rhombohedral SnZn2SiO6 (space group R3, #146) by DFT (LDA) → volume of the conventional unit cell (hexagonal axes) 290.5 Å³, number of formula units Z 3, volume per atom 9.682 Å³
tetragonal AuCs2Cl (space group P4/mmm, #123) by BEEF-vdW → volume of the conventional unit cell (Z = 1) 168.3 Å³
rhombohedral B2Al3P3Sb2 (space group R3m, #160) by hybrid DFT (HSE06) → volume of the conventional unit cell (hexagonal axes) 592.6 Å³, number of formula units Z 3
trigonal Sr3Sb2 (space group P-3m1, #164) by r2SCAN+rVV10 → volume of the conventional unit cell 190.7 Å³, number of atoms in the cell 5
Ba2CN2H2 (space group P-3m1) by DFT (PBEsol) → volume of the conventional unit cell 140.4 Å³, number of formula units Z 1
CaSnO3 (space group Cmcm) by r2SCAN+D3(BJ)-ATM → volume of the conventional unit cell (Z = 4) 241.7 Å³
tetragonal AuPtW (space group I4mm, #107) by hybrid DFT (HSE06) → volume of the conventional unit cell 95.43 Å³, number of atoms in the cell 6
tetragonal B7N4As3 (space group I-4m2, #119) by GFN1-xTB (tight binding) → volume of the conventional unit cell (28 atoms) 246.1 Å³
tetragonal RhSmGe3 (space group I4mm, #107) by DFT (r2SCAN) → volume of the conventional unit cell 191.6 Å³, number of atoms in the cell 10
tetragonal GaMn2Si (space group P4mm, #99) by DFT (r2SCAN) → volume of the conventional unit cell 221.3 Å³, number of formula units Z 4, volume per atom 13.83 Å³
trigonal PbCdSTe (space group P3m1, #156) by DFT (PBEsol) → volume of the conventional unit cell (4 atoms) 130.9 Å³
HfPtAl (space group P-62c) by DFT (r2SCAN) → volume of the conventional unit cell (Z = 6) 311.2 Å³
ZnNi3(P2O7)2 (space group P21/c) by r2SCAN+U → volume of the conventional unit cell (44 atoms) 458.9 Å³
HfGaSb (space group P4/nmm) by DFT (PBEsol) → volume of the conventional unit cell (6 atoms) 123.8 Å³, volume per atom 20.63 Å³
tetragonal ZnAgK2F6 (space group P4/mmm, #123) by DFT (r2SCAN) → volume of the conventional unit cell 148.3 Å³, number of formula units Z 1
tetragonal Al3NiRu (space group I4mm, #107) by PET-OMat-S (machine-learned potential) → volume of the conventional unit cell 133.2 Å³, number of formula units Z 2